Task: estimate the HSE06 result for a Sb atom occupying an Al site (Sb_Al) in a-LaAlO₃ (remark: this method failed its lab check; a learned potential made the glass).
Answer: CTL standard deviation across sites, (+2/+1), relative to E_VBM 0.48 eV, CTL standard deviation across sites, (+1/0), relative to E_VBM 0.29 eV, CTL standard deviation across sites, (0/-1), relative to E_VBM 0.27 eV and CTL standard deviation across sites, (+2/0), relative to E_VBM 0.38 eV

Task: estimate the r2SCAN result for tetragonal ScPd₇Sb₂ [I4/mmm, #139].
Answer: ε′(633 nm) -2.4 and imaginary part of the dielectric function at 633 nm 29

Q: What does mBEEF give for CsTaBr6 [C2/m]?
A: The atomic volume is 40.5 Å^3/atom.

Task: estimate the r2SCAN + SOC result for Zn5Te4S [Imm2].
Answer: intrinsic electrical conductivity in the a direction divided by the relaxation time at 900 K 0.0011 ×10¹⁸ per Ω m s, ratio of b-axis electrical conductivity to relaxation time at 900 K without doping 0.00052 ×10¹⁸ per Ω m s and c-axis electrical conductivity per relaxation time σ/τ of the undoped material at 900 K 0.00073 ×10¹⁸ per Ω m s